DFT results

Formula	Symmetry	Functional	Result
tetragonal CdCu	P4/mmm	DFT-r2SCAN	min. optical phonon freq. at Γ (imag. as negative) 159.5 cm^-1
orthorhombic La2BiAsO6	Cmc21	DFT-r2SCAN	La 5d orbital occupancy per atom 1.1; lanthanum 5d band centre (filled states only, valence band top at zero) -3.21 eV; La 4f orbital occupancy per atom 0.2; lanthanum 4f band centre (filled states only, valence band top at zero) -2.23 eV; Bi 6s orbital occupancy per atom 1.7; bismuth 6s band centre (filled states only, valence band top at zero) -8.15 eV